DFT results

Q: What does MACE-MPA-0 (machine-learned potential) give for Ti3Cu4Ga2 (space group P-62m)?
A: The volume of the unit cell is 131.0 Å³ and the number of atoms in the cell is 9.

Task: estimate the DFT (PBEsol) result for HfTi<sub>2</sub>Al<sub>4</sub> (space group I4/mmm, #139).
Answer: unit cell volume (14 atoms) 234.1 Å³